Task: estimate the r2SCAN shifted to the HSE06 gap + spin-orbit coupling result for YbClF (space group P4/nmm).
Answer: onset of direct absorption at 1 per μm 2.81 eV, calculated onset above band gap 0.03 eV, onset of direct absorption at 10 per μm 4.05 eV, direct absorption at 589 nm 0.00 per μm and efficiency of an ideal solar cell 0.5 μm thick by direct absorption 6.8 %

Task: estimate the r2SCAN+U shifted to the HSE06 gap result for AgNi3(HPO4)2(PO4) (space group C2/c).
Answer: onset of direct absorption at 1 per μm 4.78 eV, calculated onset above band gap 0.07 eV, onset of direct absorption at 10 per μm 6.15 eV, direct absorption at 589 nm 0.00 per μm and efficiency of an ideal solar cell 0.5 μm thick by direct absorption 0.0 %

Task: estimate the r2SCAN shifted to the HSE06 gap result for CuZnAs2O7 (space group P21/c, No. 14).
Answer: onset of direct absorption at 1 per μm 4.32 eV, calculated onset above band gap 0.10 eV, onset of direct absorption at 10 per μm 4.58 eV, direct absorption at 589 nm 0.00 per μm and efficiency of an ideal solar cell 0.5 μm thick by direct absorption 0.0 %

Task: estimate the r2SCAN+rVV10 shifted to the HSE06 gap result for C12H8ClN3OS (space group P-1, No. 2).
Answer: onset of direct absorption at 1 per μm 3.72 eV, calculated onset above band gap 0.05 eV, onset of direct absorption at 10 per μm 3.72 eV, direct absorption at 589 nm 0.00 per μm and efficiency of an ideal solar cell 0.5 μm thick by direct absorption 0.5 %

Q: What does r2SCAN+rVV10 shifted to the HSE06 gap give for C14H8Ag2N8 (space group P-1, No. 2)?
A: The onset of direct absorption at 1 per μm is 3.15 eV, the calculated onset above band gap is 0.19 eV, the onset of direct absorption at 10 per μm is 4.35 eV, the direct absorption at 589 nm is 0.00 per μm and the efficiency of an ideal solar cell 0.5 μm thick by direct absorption is 3.2 %.

Q: What does r2SCAN+rVV10 shifted to the HSE06 gap give for GeSbF5 (space group P1)?
A: The onset of direct absorption at 1 per μm is 5.63 eV, the calculated onset above band gap is 0.00 eV, the onset of direct absorption at 10 per μm is 5.82 eV, the direct absorption at 589 nm is 0.00 per μm and the efficiency of an ideal solar cell 0.5 μm thick by direct absorption is 0.0 %.

Task: estimate the r2SCAN+U shifted to the HSE06 gap result for BaCoTeO6 (space group C2).
Answer: onset of direct absorption at 1 per μm 3.16 eV, calculated onset above band gap 0.02 eV, onset of direct absorption at 10 per μm 3.49 eV, direct absorption at 589 nm 0.00 per μm and efficiency of an ideal solar cell 0.5 μm thick by direct absorption 3.0 %

Task: estimate the r2SCAN+rVV10 shifted to the HSE06 gap result for Cs2SnBr4Cl2 (space group C2/m, No. 12).
Answer: onset of direct absorption at 1 per μm 3.13 eV, calculated onset above band gap 0.36 eV, onset of direct absorption at 10 per μm 3.85 eV, direct absorption at 589 nm 0.00 per μm and efficiency of an ideal solar cell 0.5 μm thick by direct absorption 3.0 %

Task: estimate the r2SCAN shifted to the HSE06 gap result for cesium zirconate (Cs2ZrO3) (space group Cmcm, No. 63).
Answer: onset of direct absorption at 1 per μm 5.54 eV, calculated onset above band gap 0.14 eV, onset of direct absorption at 10 per μm 6.15 eV, direct absorption at 589 nm 0.00 per μm and efficiency of an ideal solar cell 0.5 μm thick by direct absorption 0.0 %

Task: estimate the r2SCAN shifted to the HSE06 gap result for SrB2O2(OH)4 (space group C2/c).
Answer: onset of direct absorption at 1 per μm 7.59 eV, calculated onset above band gap 0.36 eV, onset of direct absorption at 10 per μm 8.29 eV, direct absorption at 589 nm 0.00 per μm and efficiency of an ideal solar cell 0.5 μm thick by direct absorption 0.0 %

Q: What does r2SCAN shifted to the HSE06 gap give for NaZn2GaS4 (space group I-42m, No. 121)?
A: The onset of direct absorption at 1 per μm is 3.44 eV, the calculated onset above band gap is 0.09 eV, the onset of direct absorption at 10 per μm is 4.41 eV, the direct absorption at 589 nm is 0.00 per μm and the efficiency of an ideal solar cell 0.5 μm thick by direct absorption is 1.6 %.

Task: estimate the r2SCAN+rVV10 shifted to the HSE06 gap result for RbSrTaS4 (space group P21/m, No. 11).
Answer: onset of direct absorption at 1 per μm 3.74 eV, calculated onset above band gap 0.29 eV, onset of direct absorption at 10 per μm 3.90 eV, direct absorption at 589 nm 0.00 per μm and efficiency of an ideal solar cell 0.5 μm thick by direct absorption 0.5 %

Task: estimate the r2SCAN+rVV10 shifted to the HSE06 gap result for ordered SBr0.5Cl0.5 (space group P1, No. 1).
Answer: onset of direct absorption at 1 per μm 2.98 eV, calculated onset above band gap 0.01 eV, onset of direct absorption at 10 per μm 3.34 eV, direct absorption at 589 nm 0.00 per μm and efficiency of an ideal solar cell 0.5 μm thick by direct absorption 4.8 %

Q: What does r2SCAN shifted to the HSE06 gap give for Ba2SrV2O8 (space group R3m, No. 160)?
A: The onset of direct absorption at 1 per μm is 5.50 eV, the calculated onset above band gap is 0.15 eV, the onset of direct absorption at 10 per μm is 5.54 eV, the direct absorption at 589 nm is 0.00 per μm and the efficiency of an ideal solar cell 0.5 μm thick by direct absorption is 0.0 %.

Task: estimate the r2SCAN+rVV10 shifted to the HSE06 gap result for ScVTe2O8 (space group P21/c, No. 14).
Answer: onset of direct absorption at 1 per μm 4.01 eV, calculated onset above band gap 0.02 eV, onset of direct absorption at 10 per μm 4.54 eV, direct absorption at 589 nm 0.00 per μm and efficiency of an ideal solar cell 0.5 μm thick by direct absorption 0.0 %

Task: estimate the r2SCAN shifted to the HSE06 gap result for GaCrS3 (space group Pnma, No. 62).
Answer: onset of direct absorption at 1 per μm 2.97 eV, calculated onset above band gap 0.13 eV, onset of direct absorption at 10 per μm 3.16 eV, direct absorption at 589 nm 0.00 per μm and efficiency of an ideal solar cell 0.5 μm thick by direct absorption 4.9 %